CN3Ti4 in P2/c, #13, (110) surface plane, film 7.6 angstroms in thickness; PBEsol+DMFT; electronic heat capacity coefficient γ 6.656 mJ/(mol K²)
Sb2VZr6 in P-62m, #189; PBEsol+DMFT; electronic heat capacity coefficient γ 19.017 mJ/(mol K²)
Sr2AuCoSi2 in P-4m2; PBEsol+DMFT (remark: not the ground state); electronic heat capacity coefficient γ 23.394 mJ/(mol K²)
Co2Ni3Pd2 in Cm, #8, under +4.5% shear between [010] and [100]; PBEsol+DMFT (remark: doubtful: differences from other cells or methods may come from unequal k-meshes, smearings or other settings); electronic heat capacity coefficient γ 230.30 mJ/(mol K²)
L12 Ni3V; PBEsol+DMFT; electronic heat capacity coefficient γ 47.08 mJ/(mol K²)
Ni8Ru in I4/mmm, #139, (110) surface plane, film 10.5 angstroms in thickness; PBEsol+DMFT; electronic heat capacity coefficient γ 77.931 mJ/(mol K²)
Co4HfPt in F-43m, #216; PBEsol+DMFT; electronic heat capacity coefficient γ 91.20 mJ/(mol K²)
niobium monosulfide (NbS) in P-6m2, #187; PBEsol+DMFT; electronic heat capacity coefficient γ 3.652 mJ/(mol K²)
AlRh2Ti in Fm-3m, #225; PBEsol+DMFT; electronic heat capacity coefficient γ 8.192 mJ/(mol K²)
BaHfRuAs2 in I-4m2, on the lattice of BaTaRuAs2; PBEsol+DMFT; electronic heat capacity coefficient γ 7.430 mJ/(mol K²)
PtRh2 in P-3m1, #164, (0001) surface plane, film 6.6 angstroms in thickness; PBEsol+DMFT; electronic heat capacity coefficient γ 18.414 mJ/(mol K²)
Al5Ti in Cmmm, #65; PBEsol+DMFT; electronic heat capacity coefficient γ 10.650 mJ/(mol K²)
NbPd2 in Immm, +1% uniaxial strain along [100]; PBEsol+DMFT; electronic heat capacity coefficient γ 4.422 mJ/(mol K²)
TaVSi in P-62m; PBEsol+DMFT; electronic heat capacity coefficient γ 13.026 mJ/(mol K²)
Co3GaIn2Sc6 in Cmmm, #65; PBEsol+DMFT; electronic heat capacity coefficient γ 28.60 mJ/(mol K²)
Co2Au2GaSb in P-6m2; PBEsol+DMFT; electronic heat capacity coefficient γ 20.784 mJ/(mol K²)
MgIrNiGa in F-43m; PBEsol+DMFT; electronic heat capacity coefficient γ 5.012 mJ/(mol K²)
Ta4Cr3 in P6/mmm, +1.2% uniaxial strain along [0001]; PBEsol+DMFT; electronic heat capacity coefficient γ 14.560 mJ/(mol K²)
AlIrNiY2 in Imm2, #44, (100) surface plane, film 4.1 angstroms in thickness; PBEsol+DMFT; electronic heat capacity coefficient γ 8.245 mJ/(mol K²)
Mo2W5 in R-3m, #166; PBEsol+DMFT; electronic heat capacity coefficient γ 7.294 mJ/(mol K²)
GeSeTi in P4/nmm, #129; PBEsol+DMFT; electronic heat capacity coefficient γ 1.518 mJ/(mol K²)
MoPt3 in P63/mmc, #194; PBEsol+DMFT; electronic heat capacity coefficient γ 8.312 mJ/(mol K²)
Cd2CoNPt in P4/mmm, #123; PBEsol+DMFT; electronic heat capacity coefficient γ 37.190 mJ/(mol K²)
CrMnAl in I4mm; PBEsol+DMFT; electronic heat capacity coefficient γ 4.653 mJ/(mol K²)
A15 Mo3Sn in Pm-3n, #223; PBEsol+DMFT; electronic heat capacity coefficient γ 6.428 mJ/(mol K²)
InMgRh2 in P4/mmm, #123; PBEsol+DMFT; electronic heat capacity coefficient γ 3.808 mJ/(mol K²)
Fe2Si4Zr3 in C2/m, #12, (010) surface plane, film 3.9 angstroms in thickness; PBEsol+DMFT; electronic heat capacity coefficient γ 21.213 mJ/(mol K²)
CaFeMnP2 in I-4m2, #119; PBEsol+DMFT; electronic heat capacity coefficient γ 15.680 mJ/(mol K²)
CaCuOSe in P4/nmm, #129; PBEsol+DMFT; electronic heat capacity coefficient γ 4.924 mJ/(mol K²)
Co4FeRh in Amm2, #38; PBEsol+DMFT; electronic heat capacity coefficient γ 67.14 mJ/(mol K²)
Co2Sn3Y3 in C2/m, #12, -2.25% biaxial strain parallel to (001); PBEsol+DMFT; electronic heat capacity coefficient γ 15.200 mJ/(mol K²)
OPb2Ti6 in P-3m1, #164; PBEsol+DMFT; electronic heat capacity coefficient γ 31.698 mJ/(mol K²)